Computed values

CdNa2Ge2S6 (space group Cc) | r²SCAN | conventional cell volume 1077 Å³ | number of formula units Z 4
In2Al2P3Bi (space group Pm) | LDA | conventional cell volume (Z = 1) 198.5 Å³ | volume per atom 24.81 Å³